alpha-ThSiO4, temperature: 600; GGA-PBEsol; κ_L in the highest-conductivity direction (BTE, PBEsol, 600 K): 8.00 W/mK; directionally averaged isotopically pure lattice thermal conductivity κ_lat at 600 K from the Boltzmann transport equation with the PBEsol functional: 7.07 W/mK; PBEsol-BTE ratio of four-phonon to total scattering for heat-transporting modes at T = 600 K: 9 %; phonon mean free path at 50% cumulative lattice thermal conductivity at 600 K (BTE, PBEsol): 39.7 nm
cubic BaPtAl intermetallic (P213, no. 198), (210) surface plane; r2SCAN meta-GGA; work function Φ: 2.96 eV
rhombohedral zirconium vanadium carbide (ZrVC2) (R3m, no. 160); r2SCAN meta-GGA; density of states within about 0.2 eV of the Fermi energy: 0.556 states/eV per atom; Fermi-surface average of v_F: 2.845 10⁵ m/s
trigonal scandium indium nitride (Sc2InN3) (P-3m1, no. 164); GGA-PBEsol; bulk modulus B_0: 202 GPa